Simulation summary

BN:H glass (47 at.% B, 41 at.% N and 12 at.% H, density 2.816 g/cm³)
functional: r2SCAN+rVV10
remark: a learned potential made the glass; the glass is under strong stress
electronic dielectric constant: 5.13
static dielectric constant: 8.86

Ta₁₄Te₁₇.₁O₆₉ glass
functional: r2SCAN+rVV10
remark: a learned potential made the glass
electronic dielectric constant: 4.35
static dielectric constant: 21.9

La₃₉.₂Zr₄.₄O₃₄.₄N₂₂ glass
functional: r2SCAN+rVV10
remark: a learned potential made the glass
electronic dielectric constant: 5.56
static dielectric constant: 27.3

Zn₁₃.₅Sn₁₁.₆In₇.₅W₄.₉O₆₂.₅ glass
functional: r2SCAN+rVV10
remark: a learned potential made the glass
electronic dielectric constant: 4.29
static dielectric constant: 15.4

amorphous B55Si45 oxide
functional: r2SCAN+rVV10
remark: a learned potential made the glass; the cells have voids
electronic dielectric constant: 2.10
static dielectric constant: 3.50

Al₃₀Sc₁₀O₆₀ glass
functional: r2SCAN+rVV10
remark: a learned potential made the glass
electronic dielectric constant: 3.19
static dielectric constant: 11.9

Sn₂₃.₃Ge₆.₂Zn₃.₁Al₂.₁O₆₅.₃ glass
functional: r2SCAN+rVV10
remark: a learned potential made the glass
electronic dielectric constant: 4.07
static dielectric constant: 13.4

an amorphous solid of 67.5% SiO2, 32.5% Na2O by moles
functional: r2SCAN+rVV10
remark: a learned potential made the glass
electronic dielectric constant: 2.17
static dielectric constant: 6.63